Calculated properties

r²SCAN gives BaCu2PdO4 (Ama2) an average distance d_avg from Pd to the 4 nearest atoms of 2.112 Å.